According to DFT (PBEsol), VW2 in I4/mmm, tetragonal has a resistivity from phonons at 300 K (in the basal plane) of 3.816 μΩ cm, a resistivity from phonons at 300 K (along c) of 4.072 μΩ cm, an electron-phonon coupling constant λ of 0.186 and an electrons' mean free path at 300 K of 23.55 nm. According to r²SCAN+U, Ag2MnF8 in C2/m, monoclinic has a theoretical band gap of 0.77 eV. At the r²SCAN+U level, La2CuRuO6 in P-1, triclinic shows a Neel temperature of 62 K, a mean field temperature of 170 K, a Curie Weiss temperature of 51 K, a magnon bandwidth of 110 meV and a fastest magnon speed of 15 km/s. According to DFT (r2SCAN), MnRhTiS4 in Cm, monoclinic has an energy of formation of -1.08 eV per atom. According to SCAN0, Ca3SbBr3 in Pm-3m, cubic has a theoretical widest gap near the Fermi level of 3.356 eV and a theoretical gap between filled and empty levels of 3.356 eV. According to r²SCAN+rVV10, C7H6BNO2 in Fdd2, orthorhombic has a mean electron mass of 18.00 electron masses. At the DFT (r2SCAN) level, Ca3CoIrO6 in R-3c, rhombohedral shows an energy above hull of 64 meV/atom, a cohesive energy of 5.43 eV/atom, a density of 5.91 g/cm³, a formation energy with spin-orbit coupling of -2.238 eV/atom and a cohesive energy with spin-orbit coupling of 5.36 eV/atom. At the hybrid DFT (HSE06) level, BaLa3(BO3)4 in R32, rhombohedral shows a theoretical gap of one spin of 6.03 eV. At the r²SCAN+rVV10 level, Ba3CeMgS6 in R-3c shows an electrons per atom (filled shells, Ba 5p) of 6.0, a band centre from the valence band top (filled shells, Ba 5p) of -11.68 eV, an electrons per atom (filled shells, Ce 5d) of 2.2, an electrons per atom (filled shells, Ce 4f) of 1.0, a band centre from the valence band top (filled shells, Ce 4f) of -0.71 eV and an electrons per atom (filled shells, S 3p) of 5.1. According to r²SCAN+U, Ni2O(SO4) in I41/amd, tetragonal has a largest spin moment within a sphere of 1.69 μB, a mean spin splitting in the top 1 eV of filled states of 0.122 eV, a mean spin splitting in the bottom 1 eV of empty states of 0.13 eV and a best other order less best altermagnet of 0.5 meV per magnetic atom. At the Boltzmann equation in r²SCAN+rVV10 level, CdGa2GeN4 in Pmn21, orthorhombic (temperature: 300) shows a mean lattice thermal conductivity in r2SCAN with dispersion forces at 300 K of 44.8 W/(m K), a lattice thermal conductivity in its worst direction at 300 K by the Boltzmann equation in r2SCAN of 39.10 W/(m K), a ratio of the best direction's lattice thermal conductivity to the worst's at 300 K by the Boltzmann equation in r2SCAN of 1.26, a mean width of the phonons, as a share of their frequency, at 300 K by the Boltzmann equation in r2SCAN of 0.39 % and a share of the lattice thermal conductivity that is tunnelling between modes at 300 K by the Boltzmann equation in r2SCAN of 0.31 %. According to DFT (r2SCAN), CrRh7 in Fm-3m, cubic has a states at the Fermi level of 1.01 per eV per atom. At the DFT (r2SCAN) level, a random mixed crystal of Gd3Nb0.2Sb0.8O7 in Cmcm, orthorhombic shows a mixing energy of -0.1 meV/atom, an interaction parameter of -0.004 eV per shared site, a net spin moment of 0.00 μB/atom, a density of 7.71 g/cm³ and a volume above Vegard's law of 0.0 %. According to DFT (PBEsol), a neutral B interstitial defect (B_i) in V4AlSe8 in F-43m, cubic (26-atom cell) has a density of states within about 0.4 eV of the Fermi level of 0.404 states/eV per atom, a spin polarisation near the Fermi level of 13.29 %, a net spin moment of the cell of 4.929 μB and a largest spin moment on one atom of 1.048 μB. At the DFT (r2SCAN) level, HfFe3Zn9 in C2/m, monoclinic shows a resistivity times mean free path along worst axis of 23.9 ×10⁻¹⁶ Ω m² and a spin polarisation of current of -2 %. At the rSCAN level, ScSbTe in P4/nmm (on the lattice of ScSbSe) shows a theoretical band gap of 0.00 eV.